DFT results

crystal & space group & theory & upper limit of the energy product [kJ/m³] & magnetic polarization J (spin only) [T] \\
\hline
CoIr & Pnma & r²SCAN+SOC & 184 & 0.96 \\
MgFePt$_{6}$ & P4/mmm & r²SCAN+SOC & 43 & 0.47 \\